DFT results

According to r2SCAN, Hf2 Mn3 W1 [R-3m, #166] has a local magnetic moment on Hf of -0.46 μ_B, a local magnetic moment on W of -0.50 μ_B and a local magnetic moment on Mn of 2.05 μ_B.
According to r2SCAN, Rh2Pd3Pt2 [C2/m] has a local magnetic moment on Rh of 1.23 μ_B and a local magnetic moment on Pt of 0.52 μ_B.
At the r²SCAN+rVV10 level, AmSI [R-3m] shows a local magnetic moment on Am of 5.85 μ_B, a local magnetic moment on S of -0.13 μ_B and a local magnetic moment on I of -0.08 μ_B.
At the r2SCAN level, Al2 Fe1 Y1 [Cmcm, #63] shows a local magnetic moment on Y of -0.09 μ_B, a local magnetic moment on Fe of 2.36 μ_B and a local magnetic moment on Al of -0.03 μ_B.
According to r²SCAN+U, Cs1 Ni1 O8 Tc2 [P-1, #2] has a local magnetic moment on Ni of 1.61 μ_B and a local magnetic moment on Tc of -0.18 μ_B.
According to r²SCAN+U, Fe1 O24 P6 Sn2 Ti3 [P1, #1] has a local magnetic moment on Fe of 3.44 μ_B.
According to r2SCAN, B2 Fe1 Rh5 Ti2 [P4/mbm, #127] has a local magnetic moment on Ti of -0.29 μ_B and a local magnetic moment on Fe of 3.35 μ_B.
According to r2SCAN, Au2 C1 O1 Sc6 [Fm-3m, #225] has a local magnetic moment on Sc of 0.10 μ_B and a local magnetic moment on Au of 0.06 μ_B.
According to r2SCAN, Al3 Ni12 Zr1 [P4/mmm, #123] has a local magnetic moment on Zr of -0.04 μ_B.
According to r²SCAN+U, Cl6 K1 Rb1 U1 [P-31c, #163] has a local magnetic moment on U of 1.89 μ_B.
At the r2SCAN level, Au1 Sb2 Sc5 [Pbam, #55] shows a local magnetic moment on Sb of -0.03 μ_B.
At the r2SCAN level, Cr1 Ru2 Zn2 [I4/mmm, #139] shows a local magnetic moment on Cr of 1.72 μ_B and a local magnetic moment on Ru of -0.38 μ_B.